Computed values

silver copper indium sulfide AgCu2InS4 (I-42m), lattice fixed to that of AgCu2GaS4 | DFT (PBEsol) | ρ(300 K) 45.9 μΩ cm
BaY2Si2O7F2 (P-1) | PBEsol, at the ground state's structure | estimated E_C − E_5d(Ce³⁺) 0.78 eV
Pt2AlGa (P4/mmm) | HSE06 hybrid DFT (remark: doubtful: the cell and its end members may not have kept one structure) | ΔE_mix vs. Pm-3m PtAl and Pm-3m PtGa 3.569 meV/atom
Fddd TiSi2(111) on P42/mnm Bi2MgO6(100) | r²SCAN+rVV10 (remark: this method failed a lab check: work of separation) | interfacial work of separation 4.20 J m-2
lanthanum yttrium oxide La3YO6 (P3m1) | DD-PBE0 | calculated E_g (direct) 6.083 eV
Pnma MoO3(100) on Immm Na2PtO2(001) | r²SCAN+rVV10 | interfacial work of separation 0.95 J m-2 | shortest interatomic distance across the interface 2.23 angstrom | interface dipole Δ 3.74 eV
Ga3Al5N7P (P3m1) | MS1 | density of states within about 0.4 eV of the Fermi energy 0.052 states/eV per atom
Ag2AuSiTe4 (I-42m) | r²SCAN+rVV10 | average Bader volume per Ag atom 24.4 Å^3 | average Bader volume per Au atom 28.8 Å^3 | average Bader volume per Si atom 17.2 Å^3 | average Bader volume per Te atom 35.5 Å^3